Simulation summary

Compound  Symmetry  Case  Theory  Remark  Result
FeAs4  C222_1, No. 20  Ge_As defect, Wyckoff 8c, x = 0.22, y = 0.48, z = 0.7, in the chemical potential limit that most favors the defect  r2SCAN with HSE06 band edges  -  charge-state 0 formation energy (E_F at the VB maximum) 1.12 eV; charge-state -1 formation energy (E_F at the VB maximum) 1.14 eV
Y3Cu3Sb4  I-43d  Y on Cu's site, in the growth that favours it most  r2SCAN with HSE06 band edges  further charges may be stable  charge-state +2 formation energy (E_F at the VB maximum) 5.11 eV; charge-state +1 formation energy (E_F at the VB maximum) 5.59 eV
Cu3PSe4  Pmn21  Cl on Se's site, site 4b at 0.24 0.66 0.62, in the growth that favours it most  r2SCAN with HSE06 band edges  -  charge-state -1 formation energy (E_F at the VB maximum) 1.36 eV
CaB2C2  I4/mcm, No. 140  B_C defect, under the most favorable growth conditions for the defect  r2SCAN with HSE06 band edges  further charges may be stable  charge-state +3 formation energy (E_F at the VB maximum) 2.73 eV; charge-state +2 formation energy (E_F at the VB maximum) 2.14 eV; charge-state +1 formation energy (E_F at the VB maximum) 2.22 eV; charge-state 0 formation energy (E_F at the VB maximum) 2.23 eV; charge-state -1 formation energy (E_F at the VB maximum) 2.94 eV